At the r2SCAN meta-GGA level, Ba₃IrO₆ (space group P4/mnc) shows a total magnetic moment per atom of 0.0 μB/atom. At the r2SCAN meta-GGA level, Sc₆GaAl₂ (space group P4₂/mnm) shows a total magnetic moment per atom of 0.0 μB/atom. At the r2SCAN meta-GGA level, BiCdSbO₆ (space group P312) shows a total magnetic moment per atom of 0.0 μB/atom. According to HSEsol, SnTe₃O₈ (space group Ia-3) has a total magnetic moment per atom of 0.0 μB/atom. At the r2SCAN meta-GGA level, AgTi₄Se₈ (space group R-3m) shows a total magnetic moment per atom of 0.1 μB/atom. According to r2SCAN+rVV10, Pd₂Au₂MoTe₅ (space group P-1) has a total magnetic moment per atom of 0.0 μB/atom. At the r2SCAN+U level, La2NiTiO6 (space group P21/c) shows a total magnetic moment per atom of 0.0 μB/atom. According to r2SCAN meta-GGA, rock-salt ZrSe (space group Fm-3m) has a total magnetic moment per atom of 0.0 μB/atom. According to r2SCAN+rVV10, Li₈InGa₇Te₁₆ (space group P2) has a total magnetic moment per atom of 0.0 μB/atom. In experiments on unstrained Ni3Al (L12, Pm-3m), the saturation moment per atom is 0.0575 μB. At the WC level, γ′-trinickel aluminide (space group Pm-3m) ((110) in-plane biaxial strain of +3.6%) (remark: doubtful: the smearing may have much effect on the result) shows a total magnetic moment per atom of 0.2 μB/atom. According to r2SCAN meta-GGA, the (010) surface of CoCu7 (space group P21/m) (5.0 Å film) (remark: doubtful: the cell isn't fully relaxed) has a total magnetic moment per atom of 0.2 μB/atom. According to DFT (PBEsol), Mg₂Ti₃Ag (space group P4/mmm) (remark: doubtful: it relaxed to a cell whose proportions differ from the given one's by over 8%) has a total magnetic moment per atom of 0.2 μB/atom. At the r2SCAN+U level, CsCu₂F₅ (space group P2₁/c) shows a total magnetic moment per atom of 0.0 μB/atom. According to r2SCAN+rVV10, Cu₂MgGeTe₄ (space group I-4) has a total magnetic moment per atom of 0.0 μB/atom. At the DFT (PBEsol) level, Ta₂Pt₉Ni (space group P4/mmm) shows a total magnetic moment per atom of 0.1 μB/atom. According to r2SCAN+U, KPbPuCl6 (space group P42nm) has a total magnetic moment per atom of 0.6 μB/atom.